Calculated properties

crystal; symmetry; case; theory; percentage ratio of third-order to harmonic forces under classical thermal sampling; Γ_4ph as a percentage of Γ_total for heat-carrying phonons; percentage of κ_lat carried by phonon coherences
LiZnPS4; I-4; at 600 K; r2SCAN; 25; 25; 8
MnSr₂N₃; Cmce; at T = 600 K; r2SCAN; 22; 15; 22
EuMoO4; I41/a; at 600 K; r2SCAN; 24; 8; 21
Ba₃SeF₃; R-3; at T = 300 K; r²SCAN+rVV10; 24; 6; 7
molybdenum dinitride; P-6m2; at T = 600 K; r2SCAN; 14; 2; 0.00
SnBa₄Sb₄; P4₂/nmc; at T = 600 K; r²SCAN+rVV10; 30; 12; 23
SrAl₂P₄O₁₄; P-1; at T = 300 K; r2SCAN; 12; 8; 10
chalcopyrite BeSiAs₂; -; at T = 300 K; r2SCAN; 15; 14; 0.00
SrMn(BO3)2; R-3; at 600 K; r²SCAN+U; 19; 12; 10
Zr₇Ba₂O₁₆; R-3; at T = 300 K; r2SCAN; 13; 4; 14
SrScO₄B; Pnma; at T = 300 K; r2SCAN; 14; 8; 7
BiCrTeO6; P-31c; at 600 K; r²SCAN+U; 19; 14; 16
RuNbSb half-Heusler; -; at T = 600 K; r2SCAN; 17; 7; 1
BiMgBa₂Sb; Cmc2₁; at T = 300 K; r²SCAN+rVV10; 19; 7; 4
CdSiAsP; I2₁2₁2₁; at T = 300 K; r2SCAN; 17; 11; 1
Cd₂Na₁₄O₉; P-3; at T = 300 K; r2SCAN; 24; 7; 23